{"formula": "PtPd2Ga", "sg": "Fmmm", "xc": "HISS", "conventional cell volume [Å³]": 471.2, "number of atoms in the cell": 32}
{"formula": "KHg2In2", "sg": "I4/mmm, No. 139", "xc": "r2SCAN meta-GGA", "cell volume V [Å³]": 289.3, "number of atoms in the cell": 10}
{"formula": "HgCd6Te7", "sg": "I-4m2", "xc": "Stillinger-Weber (force field)", "unit cell volume (Z = 2) [Å³]": 950.3, "volume per atom [Å³]": 33.94}
{"formula": "In5AlP4As2", "sg": "Cm, No. 8", "xc": "PET-OMAD-S (machine-learned potential)", "unit cell volume [Å³]": 608.8, "number of atoms in the cell": 24}
{"formula": "BaRh12Si6", "sg": "R-3m", "xc": "r2SCAN meta-GGA", "unit-cell volume (hexagonal axes, 57 atoms) [Å³]": 876.7}
{"formula": "Ta2WMoP4", "sg": "P-6m2, No. 187", "xc": "r2SCAN+rVV10", "volume of the conventional unit cell [Å³]": 119.8, "number of formula units Z": 1}
{"formula": "AgPS2", "sg": "P4mm, No. 99", "xc": "MS2", "unit cell volume (4 atoms) [Å³]": 74.75}
{"formula": "CrTiO5", "sg": "P4/n, No. 85", "xc": "r2SCAN meta-GGA", "volume of the conventional unit cell (14 atoms) [Å³]": 170.9}
{"formula": "Pt2Pd2CoNi3", "sg": "C2/m, No. 12", "xc": "EAM (force field)", "unit cell volume [Å³]": 204.9, "number of atoms in the cell": 16, "volume per atom [Å³]": 12.80}
{"formula": "K2PtS", "sg": "P-3m1", "xc": "r2SCAN meta-GGA", "volume of the unit cell [Å³]": 114.0, "number of atoms in the cell": 4}
{"formula": "Li2CdSnTe4", "sg": "I-4", "xc": "r2SCAN meta-GGA", "unit cell volume [Å³]": 534.1, "number of formula units Z": 2}
{"formula": "Pt3PdSe8", "sg": "R-3m", "xc": "r2SCAN+D3(BJ)-ATM", "cell volume (hexagonal axes, 36 atoms) [Å³]": 817.2}
{"formula": "TiPt5Zn4", "sg": "P4/mmm, No. 123", "xc": "r2SCAN meta-GGA", "unit-cell volume [Å³]": 144.0, "number of formula units Z": 1, "volume per atom [Å³]": 14.40}
{"formula": "HfSn2", "sg": "I4/mmm, No. 139", "xc": "r2SCAN+rVV10+SOC", "volume of the unit cell (Z = 2) [Å³]": 133.4}
{"formula": "Bi2InO4F", "sg": "C2/m, No. 12", "xc": "r2SCAN meta-GGA", "cell volume V [Å³]": 225.2, "number of formula units Z": 2}
{"formula": "Pb2ZrSnO6", "sg": "Pm, No. 6", "xc": "r2SCAN meta-GGA", "cell volume (Z = 1) [Å³]": 141.7}